Simulation summary

| Formula | Symmetry | Method | Result |
|---|---|---|---|
| PdNi6 | Immm | PET-OMat-S (machine-learned potential) | unit cell volume 160.8 Å³; number of atoms in the cell 14 |
| gold (Au) | Fm-3m, no. 225 | LDA | unit cell volume 66.14 Å³; number of atoms in the cell 4 |
| ZnSiO3 | Imm2 | PET-OMAD-S (machine-learned potential) | unit cell volume (Z = 4) 175.0 Å³ |
| CuGaSeTe | I212121, no. 24 | SevenNet-l3i5 (machine-learned potential) | unit cell volume (16 atoms) 405.4 Å³; volume per atom 25.34 Å³ |
| PbSnSeTe | P4/mmm, no. 123 | PBE | unit cell volume 126.6 Å³; number of formula units Z 1 |
| cobalt orthovanadate (Co3V2O8) | Cmce, no. 64 | r²SCAN+U+rVV10 | unit cell volume (52 atoms) 568.9 Å³; volume per atom 10.94 Å³ |
| KUS2 | R-3m | r²SCAN+rVV10 | unit cell volume (hexagonal axes) 318.1 Å³; number of formula units Z 3; volume per atom 26.51 Å³ |
| PdPb2Zn | Pmm2 | revPBE | unit cell volume 99.62 Å³; number of formula units Z 1; volume per atom 24.90 Å³ |